When La2ZnNiO6 in R-3 is calculated with r2SCAN+U, the elastic constant C11 is 250 GPa, the elastic constant C12 is 141 GPa, the elastic constant C13 is 125 GPa, the elastic constant C33 is 292 GPa, the elastic constant C44 is 72.2 GPa and the elastic constant C14 is 10.1 GPa.

When electrons in the conduction band of InAsF6 in R-3, no. 148 is calculated with r2SCAN with spin–orbit coupling, the thermoelectric power at 300 K and a carrier density of 1e+18 cm⁻³ is -567 μV/K, the thermoelectric power at 300 K and a carrier density of 1e+19 cm⁻³ is -370 μV/K, the thermoelectric power at 300 K and a carrier density of 1e+20 cm⁻³ is -183 μV/K and the thermoelectric power at 300 K and a carrier density of 1e+21 cm⁻³ is -55 μV/K.

We ran r2SCAN on Mn3Zn in P4/mmm, no. 123 and found that its average Mn Bader charge is 0.16 e and its average Zn Bader charge is -0.47 e.

When the (100) face of Ti3SnO8 in P2, no. 3 (terminated by 2 O over 2 Ti, from the bulk band edges) is calculated with HSE06, the surface electron affinity (EA) is 4.97 eV.